Calculated properties

According to HSE06 with spin–orbit coupling, the SiGe (Ge fraction 0.28125)/Ge interface, coherently strained to (001)-oriented Si0.25Ge0.75 has a conduction band discontinuity ΔEc (positive if higher in Ge) of 0.498 eV, a valence band discontinuity ΔEv (positive if higher in Si0.71875Ge0.28125) of -0.520 eV, a computed band gap Eg of Si0.71875Ge0.28125 of 0.725 eV and a computed band gap Eg of Ge of 0.704 eV.

At the HSE06 with spin–orbit coupling level, the InAlAs (In fraction 0.5)/InP interface, coherently strained to (110)-oriented InP shows a conduction band discontinuity ΔEc (positive if higher in InP) of -0.218 eV, a valence band discontinuity ΔEv (positive if higher in In0.5Al0.5As) of 0.183 eV, a computed band gap Eg of In0.5Al0.5As of 1.420 eV and a computed band gap Eg of InP of 1.384 eV.

At the a dielectric-dependent hybrid with spin–orbit coupling level, LaGa0.75Sc0.25O3/AgTaO3 on SrHf0.5Ge0.5O3(001) (remark: this method failed a lab check: barrier for electrons) shows a conduction band discontinuity ΔEc (positive if higher in AgTaO3) of -2.50 eV.

At the HSE06 with spin–orbit coupling level, the Zn0.75Cd0.25S0.0625Te0.9375/ZnTe interface, coherently strained to (001)-oriented ZnTe shows a conduction band discontinuity ΔEc (positive if higher in ZnTe) of 0.309 eV, a valence band discontinuity ΔEv (positive if higher in Zn0.75Cd0.25S0.0625Te0.9375) of 0.006 eV, a computed band gap Eg of Zn0.75Cd0.25S0.0625Te0.9375 of 1.674 eV and a computed band gap Eg of ZnTe of 1.989 eV.